DFT results

Li6PdBr8 (lithium palladium bromide) (Immm) by r²SCAN -> conventional cell volume (Z = 2) 674.1 Å³
Y8CrV7O32 (yttrium chromium vanadium oxide) (I-4) by B3LYP -> cell volume V (96 atoms) 1159 Å³
Sn2Ge3S2Te3 (Cm) by r²SCAN -> conventional cell volume 547.1 Å³, number of formula units Z 2
intermetallic Zr2Co2Li (Immm) by LDA -> unit cell volume (10 atoms) 146.1 Å³, volume per atom 14.61 Å³
intermetallic Sc2IrGa (Fm-3m) by LDA -> unit cell volume (16 atoms) 266.3 Å³
intermetallic NbMnNiGa (F-43m) by PBEsol -> unit-cell volume 206.7 Å³, number of formula units Z 4, volume per atom 12.92 Å³
intermetallic Ru4Co2PtNi (Amm2) by PET-OMat-S (machine-learned potential) -> conventional cell volume (16 atoms) 207.4 Å³
YSc2Al2N5 (yttrium scandium aluminum nitride) (I4mm) by LDA -> volume of the conventional unit cell 216.0 Å³, number of formula units Z 2
HfGeSi2O8 (P3m1) by r²SCAN -> cell volume 246.1 Å³, number of atoms in the cell 12
HfZr2GeO8 (I-42m) by r²SCAN -> cell volume V (Z = 2) 262.3 Å³
InAl5As3Sb3 (P3m1) by PET-OMAD-S (machine-learned potential) -> cell volume V (12 atoms) 322.1 Å³
LuAsTe (P4/nmm) by MACE-MPA-0 (machine-learned potential) -> unit-cell volume (6 atoms) 145.7 Å³
InAlAsBi (R3m) by LDA -> conventional cell volume (hexagonal axes) 349.0 Å³, number of formula units Z 3
LaTeF (P-6m2) by r²SCAN -> unit cell volume (Z = 1) 73.17 Å³, volume per atom 24.39 Å³
V7S15 (P-1) by r2SCAN+rVV10 -> unit cell volume (Z = 2) 814.9 Å³, volume per atom 18.52 Å³
Li2Ca11Mg21Pd2O36 (Cm) by PBE0 -> unit cell volume 1538 Å³, number of atoms in the cell 144
BaV2F12 (barium vanadium fluoride) (Fd-3) by r2SCAN0 -> cell volume V 4229 Å³, number of formula units Z 8
caesium calcium iodide (I4/mcm) by r2SCAN+rVV10 -> unit cell volume (Z = 4) 894.8 Å³, volume per atom 44.74 Å³
Sb (I41/amd) by TPSS -> cell volume V (4 atoms) 116.0 Å³
Rb2LiAmCl6 (rubidium lithium americium chloride) (Fm-3m) by r2SCAN+rVV10 -> unit-cell volume (Z = 4) 1117 Å³
V3Cr2 (I4/mmm) by r²SCAN -> volume of the conventional unit cell 126.4 Å³, number of formula units Z 2
intermetallic MoGa2 (P6222) by r²SCAN -> unit cell volume 321.8 Å³, number of atoms in the cell 18
NaV2AsO8 (C2/m) by r²SCAN -> volume of the unit cell (24 atoms) 309.6 Å³
TiNbCN (P4/mmm) by MACE-MPA-0 (machine-learned potential) -> cell volume V 41.86 Å³, number of atoms in the cell 4
Pb2WO5 (lead tungsten oxide) (Cc) by r2SCAN+rVV10 -> volume of the conventional unit cell 469.1 Å³, number of formula units Z 4
Co4GaGe3 (cobalt gallium germanide) (R3) by r²SCAN -> unit cell volume (hexagonal axes) 294.0 Å³, number of atoms in the cell 24
CuZn2AlTe4 (copper zinc aluminum telluride) (Ama2) by SevenNet-0 (machine-learned potential) -> cell volume 921.1 Å³, number of formula units Z 4
gallium(II) oxide (Immm) by r2SCAN+D3(BJ) -> conventional cell volume (Z = 4) 106.0 Å³
intermetallic AlTaNbMo3 (Cmm2) by PBEsol -> unit cell volume (12 atoms) 191.8 Å³
Rh3PbB (rhodium lead boride) (Pm-3m) by r²SCAN -> unit cell volume (Z = 1) 72.00 Å³
intermetallic Ca3Mg4Pt4 (Immm) by r²SCAN -> cell volume V (22 atoms) 464.4 Å³, volume per atom 21.11 Å³
ZnTi2GeS6 (I41/amd) by r2SCAN+rVV10 -> volume of the conventional unit cell (80 atoms) 1563 Å³